Task: estimate the rSCAN result for Pt$_{7}$Sb (space group #225) (remark: doubtful: it includes the strain energy of another functional's geometry).
Answer: formation energy -0.1 eV per atom

Task: estimate the HSE06 result for BaSr2Tc3O9 (space group Imma).
Answer: calculated E$_{gap}$ 2.8 eV